First-principles data

## Co<sub>2</sub>Sb<sub>3</sub>As (space group No. 2)
r2SCAN meta-GGA results
total magnetic moment per atom: 0.00 μB per atom

## Ca2GaPN4 (space group Pmn21)
r2SCAN meta-GGA results
total magnetic moment per atom: 0.00 μB per atom

## CoLuPO (space group No. 129)
r2SCAN meta-GGA results
total magnetic moment per atom: 0.13 μB per atom

## Sc4CuZn (space group P4/mmm)
r2SCAN meta-GGA results
total magnetic moment per atom: 0.38 μB per atom

## Ir<sub>2</sub>Th<sub>6</sub>O<sub>8</sub>H<sub>9</sub> (space group No. 83)
r²SCAN+rVV10 results
total magnetic moment per atom: 0.00 μB per atom

## barysilite (MnPb<sub>8</sub>Si<sub>6</sub>O<sub>21</sub>)
r²SCAN+U results
total magnetic moment per atom: 0.14 μB per atom

## Na<sub>2</sub>TeO<sub>4</sub> (sodium tellurate(VI)) (space group No. 60)
r2SCAN meta-GGA results
total magnetic moment per atom: 0.00 μB per atom

## CuNi<sub>6</sub>Fe<sub>2</sub> (space group No. 12)
r2SCAN meta-GGA results
total magnetic moment per atom: 1.11 μB per atom

## Mn2Fe2PdPt (space group P2/m)
r2SCAN meta-GGA results
remark: not the ground state
total magnetic moment per atom: 2.36 μB per atom

## CoScGe (space group No. 139)
r2SCAN meta-GGA results
remark: the magnetic order is undecided
total magnetic moment per atom: 0.25 μB per atom

## Ti<sub>3</sub>C (space group No. 182)
r2SCAN meta-GGA results
total magnetic moment per atom: 0.00 μB per atom

## AuV<sub>2</sub> (space group No. 12)
r2SCAN meta-GGA results
total magnetic moment per atom: 0.00 μB per atom

## Cr2Pd9Cu (space group P4/mmm)
r2SCAN meta-GGA results
total magnetic moment per atom: 0.00 μB per atom

## VNiSc<sub>2</sub>O<sub>6</sub> (space group No. 146)
r²SCAN+rVV10 results
total magnetic moment per atom: 0.30 μB per atom

## Mn2Co3Ga3 (space group Fmmm)
r2SCAN meta-GGA results
total magnetic moment per atom: 1.47 μB per atom

## Fe<sub>2</sub>Ge<sub>3</sub> (space group No. 116)
r2SCAN meta-GGA results
total magnetic moment per atom: 0.00 μB per atom